Sc2FeGa3 (P-1) | r2SCAN meta-GGA | energy above the ground-state hull: 38 meV per atom | cohesive energy: 4.05 eV per atom | density of states at the Fermi level: 0.53 per eV per atom | Sommerfeld constant without mass enhancement: 7.50 mJ/(mol K²) | theoretical density: 5.74 g/cc
FeSi5 (I4/mcm), on the lattice of FeGa5 | PBEsol+DMFT | electronic specific heat coefficient: 11.760 mJ/(mol K²)
MgGeAsP (I212121) | DFT (PBEsol) | average linear thermal expansion coefficient at 300 K: 3.406 10⁻⁶/K | Grüneisen constant γ at 300 K: 0.394 | constant-pressure heat capacity at 300 K: 89.96 J/(mol K) | standard entropy at 298.15 K: 119.32 J/(mol K)
Ag1 Ca1 Ge1 Y1 (F-43m, #216) | r2SCAN meta-GGA | energy above the ground-state hull: 109 meV per atom | cohesive energy: 3.81 eV per atom | density of states at the Fermi level: 0.34 per eV per atom | Sommerfeld constant without mass enhancement: 3.16 mJ/(mol K²) | theoretical density: 5.50 g/cc
Al2 Sm1 Zn2 (I4/mmm, #139) | r2SCAN meta-GGA | energy above the ground-state hull: 0.0 meV per atom | density of states at the Fermi level: 0.26 per eV per atom | Sommerfeld constant without mass enhancement: 3.10 mJ/(mol K²) | theoretical density: 5.99 g/cc
C4 Cd1 Hg1 N4 S4 (I-4, #82) | r2SCAN meta-GGA | heat capacity at 50 K and constant volume: 102 J/(mol K) | heat capacity at 100 K and constant volume: 168 J/(mol K) | heat capacity at 200 K and constant volume: 231 J/(mol K) | heat capacity at 298 K and constant volume: 263 J/(mol K) | heat capacity at 600 K and constant volume: 304 J/(mol K) | heat capacity at 1000 K and constant volume: 325 J/(mol K)
layered LiMoO2 (R-3m, #166), pressurized to 6 GPa | PBEsol+DMFT | electronic specific heat coefficient: 2.436 mJ/(mol K²)
Ag1 Al4 Au5 (Immm, #71) | r2SCAN meta-GGA | energy above the ground-state hull: 111 meV per atom | cohesive energy: 3.67 eV per atom | density of states at the Fermi level: 0.28 per eV per atom | Sommerfeld constant without mass enhancement: 6.7 mJ/(mol K²) | theoretical density: 11.35 g/cc | formation energy with SOC: -0.256 eV per atom